First-principles data

Crystal	Symmetry	Case	Theory	Remark	Result
Al2CuAgSe4	I-42m, No. 121	native Se interstitial	r²SCAN with HSE06 band edges	-	unpaired electron number in the q = +1 state 1; unpaired electron number in the q = 0 state 0.00; unpaired electron number in the q = -1 state 1; unpaired electron number in the q = -2 state 0.00
K2Si2O5	Cc, No. 9	K vacancy, site 4a at 0.16 0.22 0.6	r²SCAN with HSE06 band edges	further charges may be stable	unpaired electron number in the q = 0 state 1; unpaired electron number in the q = -1 state 0.00
tetragonal SiS2	I-42d, No. 122	S vacancy	r²SCAN with HSE06 band edges	-	unpaired electron number in the q = +2 state 0.00; unpaired electron number in the q = 0 state 0.00; unpaired electron number in the q = -1 state 1; unpaired electron number in the q = -2 state 0.00
SrCuInS3	P21/m	Sn on In's site	r²SCAN with HSE06 band edges	-	unpaired electron number in the q = +1 state 0.00; unpaired electron number in the q = 0 state 1; unpaired electron number in the q = -1 state 0.00
ZnAs2	P21/c	Te on As's site, site 4e at 0.39 0.58 0.72	r²SCAN with HSE06 band edges	-	unpaired electron number in the q = +1 state 0.00; unpaired electron number in the q = 0 state 1; unpaired electron number in the q = -1 state 0.00
GaSe	P-6m2	Br on Se's site, site 2g at 0 0 0.35	r²SCAN+rVV10 with HSE06 band edges	-	unpaired electron number in the q = +1 state 0.00; unpaired electron number in the q = 0 state 1; unpaired electron number in the q = -1 state 0.00
cubic Y2O3	Ia-3, No. 206	O vacancy	r²SCAN with HSE06 band edges	further charges may be stable	unpaired electron number in the q = +2 state 0.00; unpaired electron number in the q = +1 state 1; unpaired electron number in the q = 0 state 0.00; unpaired electron number in the q = -1 state 1
CsHoCdTe3	Cmcm	Te vacancy, site 8f at 0 0.38 0.54	r²SCAN+rVV10 with HSE06 band edges	further charges may be stable	unpaired electron number in the q = +2 state 0.00; unpaired electron number in the q = +1 state 1; unpaired electron number in the q = 0 state 0.00
tetragonal As2O5	-	Cu in an interstitial position	r²SCAN with HSE06 band edges	further charges may be stable	unpaired electron number in the q = +2 state 1; unpaired electron number in the q = +1 state 0.00
β-ThCl4	-	Li in an interstitial position	r²SCAN+rVV10 with HSE06 band edges	further charges may be stable	unpaired electron number in the q = +1 state 0.00; unpaired electron number in the q = 0 state 1
zinc-blende ZnS	F-43m, No. 216	S vacancy	r²SCAN with HSE06 band edges	-	unpaired electron number in the q = +2 state 0.00; unpaired electron number in the q = 0 state 0.00; unpaired electron number in the q = -1 state 1; unpaired electron number in the q = -2 state 0.00
Pb2ZrTiO6	R3m	interstitial Ru	r²SCAN with HSE06 band edges	further charges may be stable	unpaired electron number in the q = +2 state 0.00; unpaired electron number in the q = +1 state 1; unpaired electron number in the q = 0 state 0.00
HfLiRbS3	Cmcm, No. 63	substitutional Al impurity at the Hf site	r²SCAN with HSE06 band edges	-	unpaired electron number in the q = +1 state 0.00; unpaired electron number in the q = 0 state 1; unpaired electron number in the q = -1 state 0.00
wolframite-type TaScO4	P2/c, No. 13	native Ta interstitial	r²SCAN with HSE06 band edges	-	unpaired electron number in the q = +5 state 0.00; unpaired electron number in the q = +4 state 1; unpaired electron number in the q = +3 state 0.00; unpaired electron number in the q = +2 state 1; unpaired electron number in the q = +1 state 0.00; unpaired electron number in the q = 0 state 1
MgCaBaSbP	Cmc21, No. 36	substitutional O impurity at the Sb site	r²SCAN+rVV10 with HSE06 band edges	-	unpaired electron number in the q = +1 state 0.00; unpaired electron number in the q = 0 state 1
Aurivillius-phase Ta2Bi2SrO9	Cmc21, No. 36	substitutional W impurity at the Ta site	r²SCAN with HSE06 band edges	further charges may be stable	unpaired electron number in the q = +1 state 0.00; unpaired electron number in the q = 0 state 1
r-BS	R-3m, No. 166	substitutional As impurity at the S site	r²SCAN+rVV10 with HSE06 band edges	further charges may be stable	unpaired electron number in the q = 0 state 1; unpaired electron number in the q = -1 state 0.00
R-Nb2O5	-	substitutional F impurity at the O site, site 4i at 0.15 0 0.51	r²SCAN with HSE06 band edges	further charges may be stable	unpaired electron number in the q = +1 state 0.00; unpaired electron number in the q = 0 state 1
α-Al2SrO4	-	substitutional Li impurity at the Sr site, site 2a at 0.2 0 0.03	r²SCAN with HSE06 band edges	further charges may be stable	unpaired electron number in the q = 0 state 1; unpaired electron number in the q = -1 state 0.00
SnHgCu2S4	I-42m, No. 121	substitutional Mn impurity at the Sn site	r²SCAN with HSE06 band edges	further charges may be stable	unpaired electron number in the q = 0 state 3; unpaired electron number in the q = -2 state 5
Mg6GeO8	Fm-3m, No. 225	substitutional Li impurity at the Mg site	r²SCAN with HSE06 band edges	further charges may be stable	unpaired electron number in the q = 0 state 1; unpaired electron number in the q = -1 state 0.00
GaAl4P5	Imm2	Ga vacancy	r²SCAN with HSE06 band edges	further charges may be stable	unpaired electron number in the q = +3 state 0.00; unpaired electron number in the q = +1 state 0.00; unpaired electron number in the q = -1 state 2; unpaired electron number in the q = -2 state 1; unpaired electron number in the q = -3 state 0.00
MgNH	P6/m, No. 175	substitutional Mn impurity at the Mg site, site 6j at 0.07 0.43 0	r²SCAN with HSE06 band edges	-	unpaired electron number in the q = +2 state 3; unpaired electron number in the q = +1 state 4; unpaired electron number in the q = 0 state 5
AlScN2	Pmc21, No. 26	substitutional Zr impurity at the Sc site	r²SCAN with HSE06 band edges	-	unpaired electron number in the q = +1 state 0.00; unpaired electron number in the q = 0 state 1; unpaired electron number in the q = -1 state 2
Cd2Mg2TeSe3	C2, No. 5	Te antisite on the Se site, site 4c at 0.25 0.24 0.26	r²SCAN+rVV10 with HSE06 band edges	-	unpaired electron number in the q = +1 state 1; unpaired electron number in the q = 0 state 0.00
HgMg2Te3	Cc, No. 9	Te antisite on the Hg site	r²SCAN+rVV10 with HSE06 band edges	-	unpaired electron number in the q = +2 state 0.00; unpaired electron number in the q = +1 state 1; unpaired electron number in the q = 0 state 0.00; unpaired electron number in the q = -1 state 1; unpaired electron number in the q = -2 state 0.00
BiBaSbO6	P-31c, No. 163	Ba vacancy	r²SCAN with HSE06 band edges	-	unpaired electron number in the q = +3 state 1; unpaired electron number in the q = +1 state 1; unpaired electron number in the q = 0 state 0.00; unpaired electron number in the q = -2 state 0.00
Cd4Te3Se	Pmm2	Te on Cd's site, site 1a at 0 0 0	r²SCAN+rVV10 with HSE06 band edges	further charges may be stable	unpaired electron number in the q = +2 state 0.00; unpaired electron number in the q = +1 state 1; unpaired electron number in the q = 0 state 0.00; unpaired electron number in the q = -2 state 0.00
Hf4Ca3SrO12	Pm, No. 6	substitutional Li impurity at the Sr site	r²SCAN with HSE06 band edges	further charges may be stable	unpaired electron number in the q = +1 state 0.00; unpaired electron number in the q = 0 state 1; unpaired electron number in the q = -1 state 0.00
post-perovskite MgGeO3	Cmcm, No. 63	substitutional Li impurity at the Mg site	r²SCAN with HSE06 band edges	further charges may be stable	unpaired electron number in the q = 0 state 1; unpaired electron number in the q = -1 state 0.00
Cd3HgCl8	R-3m, No. 166	substitutional Mn impurity at the Cd site	r²SCAN+rVV10 with HSE06 band edges	-	unpaired electron number in the q = +2 state 3; unpaired electron number in the q = +1 state 4; unpaired electron number in the q = 0 state 5; unpaired electron number in the q = -2 state 5
CdAg2O4	I41/a, No. 88	substitutional C impurity at the O site	r²SCAN with HSE06 band edges	-	unpaired electron number in the q = +1 state 1; unpaired electron number in the q = 0 state 2; unpaired electron number in the q = -1 state 1